{"compound": "Cs6KCaV2SbO8", "space_group": "P63/mmc", "method": "r2SCAN", "net magnetic moment per formula unit [μB]": 0.00}
{"compound": "inverse spinel In₂MgO₄", "space_group": "No. 74", "method": "r2SCAN", "net magnetic moment per formula unit [μB]": 0.00}